* Ba2Ge3Pd4Sn (P-4m2, #115): r2SCAN calculated band gap 0.00 eV
* MgO9Sb2Sr3 (P-3m1, #164), 121Sb Mössbauer spectrum: r2SCAN Sb isomer shift δ (vs. InSb) 8.59 mm/s, Sb quadrupole coupling constant -2.27 mm/s, Vzz(Sb) 5.18 ×10²¹ V/m², EFG asymmetry (Sb) 0.00
* O2SSeTe2 (Pm, #6), (001) in-plane biaxial strain of +2%: HSE06+BSE median optical transition energy 4.081 eV
* FNaNiO4S (C2/c, #15): r2SCAN+U dNN(S–O) 1.48 Å, dNN(Ni–F) 1.92 Å, dNN(Na–F) 2.13 Å
* spinel Ga2O4Zn: G0W0@r2SCAN calculated G0W0 direct quasiparticle gap 5.32 eV
* FeMgO4Si (Pnma, #62): r2SCAN+U maximum phonon frequency 1050 1/cm, highest Γ-point LO phonon wavenumber 1050 1/cm, average phonon frequency ⟨ω⟩ 440 1/cm, Debye temperature from the mean phonon frequency 845 K, largest phonon band gap 196 1/cm, vibrational zero-point energy 81.9 meV per atom; vs measured: Debye temperature 800 K (olivine (α), 350 to 700 K, calorimetric, mean over 350-700 K, from heat capacity)
* AgBi2O6Ru (R3, #146): r2SCAN Weiss temperature θW -347 K
* MoPd2Au2 (P-3m1): PBEsol+DMFT max. long-lived d moment (PM state) 0.174 μ_B, max. instantaneous d moment 1.819 μ_B, QP mass enhancement 1.113
* CaLa2Mg (P4mm, #99), neutral oxygen interstitial defect (O_i), periodic cell with 32 atoms: HSE06 density of electronic states g(E) within roughly 0.4 eV on either side of the Fermi level 0.902 states/eV per atom
* ThCoC2 (Amm2): r2SCAN ΔEf -0.33 eV atom⁻¹
* HgSeTe4Zn4 (Cm, #8): r2SCAN CBM effective mass 0.09 m_e
* AgK2PaSe4 (P2/m, #10): r2SCAN+rVV10 electron effective mass me* along the b direction 3.7 m_e